At the PBEsol level, AgCuAl2Se4 [I-4] shows a cell volume (Z = 2) of 362.0 Å³.
According to HSE06+D3, BiRhS [P2_13] has a unit cell volume of 221.8 Å³ and a number of atoms in the cell of 12.
According to WC, NiAuAg2In2 [P3m1] has a unit-cell volume of 103.9 Å³ and a number of atoms in the cell of 6.
At the PBEsol level, K5NaSb2O8 [P2] shows a volume of the conventional unit cell of 255.2 Å³ and a number of atoms in the cell of 16.